Computed values

Calculations on a neutral O interstitial in Sr2IrGaO6 (space group C2/m) (simulation box of 30 atoms) with r²SCAN (remark: doubtful: two programs disagree under PBEsol) yield a density of states within about 0.4 eV of the Fermi energy of 0.256 states/eV per atom, a total magnetization of the cell of 6 μB and a largest single-site spin moment (m_max) of 0.957 μB.
Calculations on CrPdFe2Ni2 (space group Imm2) with AM05 (remark: not the ground state) yield a density of states within about 0.4 eV of the Fermi energy of 1.492 states/eV per atom, a spin polarisation near the Fermi level of 8.83 % and a largest single-site spin moment (m_max) of 2.936 μB.
Calculations on Pt at the Ni position (site 2 of 3) in Ni8In2Bi (space group P4/mmm) (on 1 of 32 sublattice sites) with GGA-PBEsol yield a density of states within about 0.4 eV of the Fermi energy of 1.026 states/eV per atom.
With r²SCAN, we obtain for FeCo2Zn (space group Fm-3m) a density of states within about 0.4 eV of the Fermi energy of 0.771 states/eV per atom, a spin polarisation near the Fermi level of -58.95 %, a largest single-site spin moment (m_max) of 2.887 μB and an orbital part of the moment on the most strongly magnetic element of 0.039 μB.
With r²SCAN, we obtain for SiPtGe (space group Pnma) a density of states within about 0.4 eV of the Fermi energy of 0.395 states/eV per atom.
Calculations on Ni at the Ag position (site 1 of 3) in PdAu2Ag5 (space group Pbam) (10% Ni doping) with vdW-DF3-opt1 yield a density of states within about 0.4 eV of the Fermi energy of 0.451 states/eV per atom.
With r²SCAN, we obtain for Sb at the Sn position (site 1 of 2) in Pd12AgSn3 (space group P4/mmm) (on 1 of 6 sublattice sites) a density of states within about 0.4 eV of the Fermi energy of 0.627 states/eV per atom.
With r²SCAN, we obtain for a neutral Sn-on-Cu antisite defect (site 1 of 2) in AgCu4AuSn2 (space group Amm2) (simulation box of 32 atoms) a density of states within about 0.4 eV of the Fermi energy of 0.255 states/eV per atom.
With DFT-LDA, we obtain for a neutral Ag-on-Al antisite defect (site 4 of 4) in AgCuAl4 (space group P3m1) (simulation box of 24 atoms) a density of states within about 0.4 eV of the Fermi energy of 0.331 states/eV per atom.
Calculations on Au at the Rh position in Sr5RhAg2 (space group P-1) (on 1 of 4 sublattice sites) with vdW-DF3-opt2 yield a density of states within about 0.4 eV of the Fermi energy of 0.635 states/eV per atom.
Calculations on VFePd4 (space group Cmmm) with PBEsol+SOC (remark: doubtful) yield a density of states within about 0.4 eV of the Fermi energy of 0.802 states/eV per atom, a largest single-site spin moment (m_max) of 2.700 μB and a maximum absolute site-resolved orbital moment m_orb of 0.036 μB.
With vdW-DF-cx, we obtain for IrCoPbO6 (space group P-31c) a density of states within about 0.4 eV of the Fermi energy of 0.708 states/eV per atom.